Simulation summary

r²SCAN run on rhombohedral Cu15Mn2Y2 (R-3m) finished: plasma frequency = 3.61 eV, rms Fermi velocity = 3.83 ×10⁵ m/s, resistivity times mean free path = 15.6 ×10⁻¹⁶ Ω m², lowest plasma frequency = 3.25 eV, highest plasma frequency = 3.77 eV, resistivity times mean free path along best axis = 14.1 ×10⁻¹⁶ Ω m²
r²SCAN run on CaCuAlSi2 (I-4m2) finished: plasma frequency = 3.61 eV, rms Fermi velocity = 6.07 ×10⁵ m/s, resistivity times mean free path = 24.9 ×10⁻¹⁶ Ω m², lowest plasma frequency = 3.24 eV, highest plasma frequency = 3.78 eV, resistivity times mean free path along best axis = 24.0 ×10⁻¹⁶ Ω m²
r²SCAN run on rhombohedral BaInZn2 (R3m) finished: plasma frequency = 4.44 eV, rms Fermi velocity = 5.52 ×10⁵ m/s, resistivity times mean free path = 17.3 ×10⁻¹⁶ Ω m², lowest plasma frequency = 2.75 eV, highest plasma frequency = 5.08 eV, resistivity times mean free path along best axis = 14.2 ×10⁻¹⁶ Ω m²
r²SCAN run on tetragonal Cu3NiSe4 (I-42m) finished: plasma frequency = 2.88 eV, rms Fermi velocity = 3.00 ×10⁵ m/s, resistivity times mean free path = 19.1 ×10⁻¹⁶ Ω m², lowest plasma frequency = 2.54 eV, highest plasma frequency = 3.03 eV, resistivity times mean free path along best axis = 17.3 ×10⁻¹⁶ Ω m²
r²SCAN run on Ta2B (I4/mcm) finished: plasma frequency = 4.60 eV, rms Fermi velocity = 5.02 ×10⁵ m/s, resistivity times mean free path = 12.4 ×10⁻¹⁶ Ω m², lowest plasma frequency = 3.68 eV, highest plasma frequency = 6.03 eV, resistivity times mean free path along best axis = 7.56 ×10⁻¹⁶ Ω m²
r²SCAN run on rhombohedral Al6AuGd2Si4 (R-3m) finished: plasma frequency = 3.95 eV, rms Fermi velocity = 7.01 ×10⁵ m/s, resistivity times mean free path = 23.1 ×10⁻¹⁶ Ω m², lowest plasma frequency = 1.48 eV, highest plasma frequency = 4.72 eV, resistivity times mean free path along best axis = 16.3 ×10⁻¹⁶ Ω m²
r2SCAN+rVV10 run on rhombohedral La8OP3Te4 (R-3m) finished: plasma frequency = 2.40 eV, rms Fermi velocity = 3.71 ×10⁵ m/s, resistivity times mean free path = 34.9 ×10⁻¹⁶ Ω m², lowest plasma frequency = 1.58 eV, highest plasma frequency = 2.72 eV, resistivity times mean free path along best axis = 27.7 ×10⁻¹⁶ Ω m²
r²SCAN run on Ni5AlSe8 (F-43m) finished: plasma frequency = 2.48 eV, rms Fermi velocity = 3.47 ×10⁵ m/s, resistivity times mean free path = 30.5 ×10⁻¹⁶ Ω m², spin polarisation of current = 100 %
r2SCAN+rVV10 run on Sr2CaN (Immm) finished: plasma frequency = 2.60 eV, rms Fermi velocity = 3.92 ×10⁵ m/s, resistivity times mean free path = 30.5 ×10⁻¹⁶ Ω m², lowest plasma frequency = 2.43 eV, highest plasma frequency = 2.71 eV, resistivity times mean free path along best axis = 28.7 ×10⁻¹⁶ Ω m²
r²SCAN run on tetragonal FeV3 (P4/mmm) finished: plasma frequency = 5.13 eV, rms Fermi velocity = 4.34 ×10⁵ m/s, resistivity times mean free path = 9.18 ×10⁻¹⁶ Ω m², lowest plasma frequency = 4.79 eV, highest plasma frequency = 5.76 eV, resistivity times mean free path along best axis = 7.26 ×10⁻¹⁶ Ω m²
r²SCAN run on hexagonal Pd6Sb2Si (P-62m) finished: plasma frequency = 4.13 eV, rms Fermi velocity = 4.74 ×10⁵ m/s, resistivity times mean free path = 16.9 ×10⁻¹⁶ Ω m², lowest plasma frequency = 3.77 eV, highest plasma frequency = 4.29 eV, resistivity times mean free path along best axis = 15.2 ×10⁻¹⁶ Ω m²
r²SCAN run on hexagonal AsCHfTi (P-6m2) finished: plasma frequency = 4.06 eV, rms Fermi velocity = 3.72 ×10⁵ m/s, resistivity times mean free path = 11.9 ×10⁻¹⁶ Ω m², lowest plasma frequency = 2.82 eV, highest plasma frequency = 4.55 eV, resistivity times mean free path along best axis = 9.66 ×10⁻¹⁶ Ω m²
r²SCAN run on CaRuB (P-6m2) finished: plasma frequency = 5.74 eV, rms Fermi velocity = 8.11 ×10⁵ m/s, resistivity times mean free path = 12.9 ×10⁻¹⁶ Ω m², lowest plasma frequency = 2.76 eV, highest plasma frequency = 6.75 eV, resistivity times mean free path along best axis = 9.74 ×10⁻¹⁶ Ω m²
r2SCAN+rVV10 run on orthorhombic FrTe5UZr (Pmma) finished: plasma frequency = 2.35 eV, rms Fermi velocity = 5.11 ×10⁵ m/s, resistivity times mean free path = 62.9 ×10⁻¹⁶ Ω m², lowest plasma frequency = 0.28 eV, highest plasma frequency = 3.96 eV, resistivity times mean free path along best axis = 25.5 ×10⁻¹⁶ Ω m²
r2SCAN+rVV10 run on monoclinic At5CuY4 (C2/m) finished: plasma frequency = 0.98 eV, rms Fermi velocity = 1.99 ×10⁵ m/s, resistivity times mean free path = 107 ×10⁻¹⁶ Ω m², lowest plasma frequency = 0.75 eV, highest plasma frequency = 1.19 eV, resistivity times mean free path along best axis = 78.0 ×10⁻¹⁶ Ω m²
r²SCAN run on SrIr2Al2 (P4/nmm) finished: plasma frequency = 3.84 eV, rms Fermi velocity = 5.57 ×10⁵ m/s, resistivity times mean free path = 19.8 ×10⁻¹⁶ Ω m², lowest plasma frequency = 2.48 eV, highest plasma frequency = 4.36 eV, resistivity times mean free path along best axis = 15.5 ×10⁻¹⁶ Ω m²
r²SCAN run on VPtGa (P21/m) finished: plasma frequency = 4.47 eV, rms Fermi velocity = 5.05 ×10⁵ m/s, resistivity times mean free path = 13.7 ×10⁻¹⁶ Ω m², lowest plasma frequency = 3.07 eV, highest plasma frequency = 5.35 eV, resistivity times mean free path along best axis = 10.0 ×10⁻¹⁶ Ω m²
r²SCAN run on hexagonal Al2Mg3Y3Zn (P-62m) finished: plasma frequency = 2.53 eV, rms Fermi velocity = 3.39 ×10⁵ m/s, resistivity times mean free path = 30.6 ×10⁻¹⁶ Ω m², lowest plasma frequency = 1.79 eV, highest plasma frequency = 3.58 eV, resistivity times mean free path along best axis = 15.7 ×10⁻¹⁶ Ω m²
r²SCAN run on Ca4Al (Ibam) finished: plasma frequency = 3.36 eV, rms Fermi velocity = 4.01 ×10⁵ m/s, resistivity times mean free path = 19.4 ×10⁻¹⁶ Ω m², lowest plasma frequency = 2.47 eV, highest plasma frequency = 4.13 eV, resistivity times mean free path along best axis = 13.9 ×10⁻¹⁶ Ω m²
r²SCAN run on tetragonal CaCu4Rh2 (I4/mmm) finished: plasma frequency = 4.53 eV, rms Fermi velocity = 4.74 ×10⁵ m/s, resistivity times mean free path = 12.2 ×10⁻¹⁶ Ω m², lowest plasma frequency = 4.38 eV, highest plasma frequency = 4.81 eV, resistivity times mean free path along best axis = 10.9 ×10⁻¹⁶ Ω m²
r²SCAN run on tetragonal Sc4SrZn5 (P4/mmm) finished: plasma frequency = 3.63 eV, rms Fermi velocity = 3.85 ×10⁵ m/s, resistivity times mean free path = 15.5 ×10⁻¹⁶ Ω m², lowest plasma frequency = 1.72 eV, highest plasma frequency = 4.28 eV, resistivity times mean free path along best axis = 11.5 ×10⁻¹⁶ Ω m²
r²SCAN run on Ca3LaCo8P8 (P4/mmm) finished: plasma frequency = 3.74 eV, rms Fermi velocity = 3.89 ×10⁵ m/s, resistivity times mean free path = 14.9 ×10⁻¹⁶ Ω m², lowest plasma frequency = 3.41 eV, highest plasma frequency = 3.90 eV, resistivity times mean free path along best axis = 13.6 ×10⁻¹⁶ Ω m²
r²SCAN run on orthorhombic Ga3La2Pt (Fmmm) finished: plasma frequency = 2.98 eV, rms Fermi velocity = 3.06 ×10⁵ m/s, resistivity times mean free path = 20.0 ×10⁻¹⁶ Ω m², lowest plasma frequency = 2.93 eV, highest plasma frequency = 3.05 eV, resistivity times mean free path along best axis = 18.6 ×10⁻¹⁶ Ω m²
r²SCAN run on monoclinic Al2Mg3Sr (C2/m) finished: plasma frequency = 3.76 eV, rms Fermi velocity = 5.98 ×10⁵ m/s, resistivity times mean free path = 22.2 ×10⁻¹⁶ Ω m², lowest plasma frequency = 2.83 eV, highest plasma frequency = 4.43 eV, resistivity times mean free path along best axis = 16.5 ×10⁻¹⁶ Ω m²